First-principles data

CaO8P2Th [P2_1, monoclinic]
functional: r²SCAN
unit cell volume: 290.4 Å³
number of formula units Z: 2

Na2Pb2S3 [I2_13, cubic]
functional: r²SCAN
unit cell volume: 693.8 Å³
number of formula units Z: 4

Ba2O8Si3 [P2_1, monoclinic]
functional: GGA-PBEsol
unit cell volume (52 atoms): 805.8 Å³
volume per atom: 15.50 Å³

Ag3O8P2Sc [C2/m, monoclinic]
functional: r²SCAN
unit cell volume (Z = 2): 353.9 Å³

Au2CdSn [F-43m, cubic]
functional: PET-OMat-S (machine-learned potential)
unit cell volume (Z = 4): 339.2 Å³

Mo2NbV6 [C2/m, monoclinic]
functional: r²SCAN
unit cell volume: 257.6 Å³
number of atoms in the cell: 18

α-CdIn2Se4
functional: LDA
unit cell volume: 188.5 Å³
number of atoms in the cell: 7

BaCuSi2O6 [P4/mmm]
functional: r2SCAN+rVV10
unit cell volume (20 atoms): 280.6 Å³

CsH3O6Se2 [P1, triclinic]
functional: r2SCAN+rVV10
unit cell volume: 326.4 Å³
number of formula units Z: 2

B2Hf2Ru5Zr [P4/mbm, tetragonal]
functional: r²SCAN
unit cell volume: 279.2 Å³
number of formula units Z: 2
volume per atom: 13.96 Å³

TaNb3Sb4 [Pmm2]
functional: GGA-PBE
unit cell volume: 171.6 Å³
number of formula units Z: 1
volume per atom: 21.45 Å³

GaLiO3Zn [Cmc2_1, orthorhombic]
functional: HSE
unit cell volume (24 atoms): 269.8 Å³

Ag2GeS2Te [Cmc2_1, orthorhombic]
functional: LDA
unit cell volume: 567.9 Å³
number of formula units Z: 4
volume per atom: 23.66 Å³

AsH4Rb [C2, monoclinic]
functional: GGA-PBEsol
unit cell volume: 205.8 Å³
number of atoms in the cell: 12

Ba2Ir3O9 [I23, cubic]
functional: r²SCAN
unit cell volume: 845.0 Å³
number of atoms in the cell: 56

MgCrGaO4 [Imma]
functional: MACE-MPA-0 (machine-learned potential)
remark: not the ground state
unit cell volume: 295.0 Å³
number of atoms in the cell: 28
volume per atom: 10.53 Å³